Mg2PtPd (P4/mmm) by SCAN -> DOS near EF (about ±0.2 eV) 0.195 states/eV per atom, Fermi-surface average of vF 11.89 10⁵ m/s
YGe (P6₃/mmc, hexagonal), initialized in the NiAs-type phase by DFT-LDA -> DOS near EF (about ±0.2 eV) 0.846 states/eV per atom, Fermi-surface average of vF 4.051 10⁵ m/s, energy difference ΔE with respect to the Cmcm phase 394.8 meV/atom
Pd₂ZrMg (Fm-3m, cubic) by DFT-LDA -> DOS near EF (about ±0.2 eV) 0.637 states/eV per atom, Fermi-surface average of vF 5.117 10⁵ m/s, G_VRH 40.03 GPa, VRH Young's modulus 110.1 GPa, stiffness matrix element C11 180.5 GPa, stiffness matrix element C12 130.0 GPa
SnCuO₃ (R-3, rhombohedral) by r²SCAN -> DOS near EF (about ±0.2 eV) 0.604 states/eV per atom, spin polarisation of the electronic states near the Fermi level -100 %, maximum spin magnetic moment on a single atom 0.659 μ_B
Li2CdIn (F-43m) by rSCAN -> DOS near EF (about ±0.2 eV) 0.249 states/eV per atom, Fermi-surface average of vF 11.26 10⁵ m/s
Co₃ZnY₂ (R-3m, rhombohedral) by rVV10 -> DOS near EF (about ±0.2 eV) 1.218 states/eV per atom, spin polarisation of the electronic states near the Fermi level -46.94 %, maximum spin magnetic moment on a single atom 1.012 μ_B
Mo₂SiGe₃(010) surface (Cm, monoclinic), thickness t = 9.8 Å by DFT-LDA -> DOS near EF (about ±0.2 eV) 0.561 states/eV per atom
NiV₅ (Cmmm, orthorhombic) by DFT-LDA -> DOS near EF (about ±0.2 eV) 1.173 states/eV per atom
Zn₂AgLa(001) surface (Pnma, orthorhombic), thickness t = 15.3 Å by r²SCAN -> DOS near EF (about ±0.2 eV) 0.727 states/eV per atom
La₂SbO₂ (I4/mmm, tetragonal), in the unit cell of Y₂SbO₂ by GGA-PBEsol -> DOS near EF (about ±0.2 eV) 0.164 states/eV per atom
Ga₃CuAgNi₃ (Pmm2, orthorhombic) by GGA-PBEsol -> DOS near EF (about ±0.2 eV) 0.487 states/eV per atom
Cr2AlC (R-3m), (11-20) surface, 7.0 Å film by HSE12s -> DOS near EF (about ±0.2 eV) 0.295 states/eV per atom, spin polarisation of the electronic states near the Fermi level 7.02 %, maximum spin magnetic moment on a single atom 3.058 μ_B
NbCo₂Si₃ (P-4m2, tetragonal) by GGA-PBEsol -> DOS near EF (about ±0.2 eV) 0.454 states/eV per atom, G_VRH 80.99 GPa, VRH Young's modulus 213.1 GPa, stiffness matrix element C11 295.9 GPa, stiffness matrix element C12 141.8 GPa, stiffness matrix element C13 136.2 GPa
Ni₄Nb (I4/m, tetragonal) by MS1 -> DOS near EF (about ±0.2 eV) 1.172 states/eV per atom
ReMnB₈ (P2/m, monoclinic), in the unit cell of MnFeB₈ by GGA-PBEsol -> DOS near EF (about ±0.2 eV) 0.197 states/eV per atom, spin polarisation of the electronic states near the Fermi level -26.94 %, G_VRH 270.7 GPa, VRH Young's modulus 664.5 GPa, maximum spin magnetic moment on a single atom 0.446 μ_B, polycrystalline Poisson's ratio ν (Hill average) 0.227
ZrGa2 (P6/mmm), +1.5% shear strain between [0001] and [11-20] by HSE -> DOS near EF (about ±0.2 eV) 0.163 states/eV per atom, E_strain 1.051 meV/atom, shear stress component 1.262 GPa
Pd₃S (Cmcm, orthorhombic), -3% strain applied along the [100] axis by GGA-PBEsol -> DOS near EF (about ±0.2 eV) 0.362 states/eV per atom, E_strain 6.568 meV/atom, applied uniaxial stress (σ > 0 for tension) -4.976 GPa
Ag₅Pt₃ (Cmmm, orthorhombic) by GGA-PBEsol -> DOS near EF (about ±0.2 eV) 0.482 states/eV per atom, G_VRH 46.38 GPa, VRH Young's modulus 127.5 GPa, polycrystalline Poisson's ratio ν (Hill average) 0.375, longitudinal acoustic velocity (polycrystalline average) 3.976 km s⁻¹, transverse acoustic velocity vT in polycrystalline form 1.777 km s⁻¹
ReMoTe₄ (P-6m2, hexagonal) by LDA (VWN) -> DOS near EF (about ±0.2 eV) 0.603 states/eV per atom
Mo₂GeSi₃ (Amm2, orthorhombic) by MS1 -> DOS near EF (about ±0.2 eV) 0.078 states/eV per atom
CdMgLi₂ (Fm-3m, cubic), in the unit cell of Li₂MgIn by vdW-DF-cx -> DOS near EF (about ±0.2 eV) 0.358 states/eV per atom, Fermi-surface average of vF 9.833 10⁵ m/s
Rh3Zn5 (Cmmm) by GGA-PBEsol -> DOS near EF (about ±0.2 eV) 0.327 states/eV per atom, G_VRH 52.89 GPa, VRH Young's modulus 144.0 GPa, polycrystalline Poisson's ratio ν (Hill average) 0.362, longitudinal acoustic velocity (polycrystalline average) 4.953 km s⁻¹, transverse acoustic velocity vT in polycrystalline form 2.306 km s⁻¹
HfZr3O (Pm-3m) by BEEF-vdW -> DOS near EF (about ±0.2 eV) 0.785 states/eV per atom
InTi₃ (P4/mmm, tetragonal) by LAK -> DOS near EF (about ±0.2 eV) 0.833 states/eV per atom, Fermi-surface average of vF 2.797 10⁵ m/s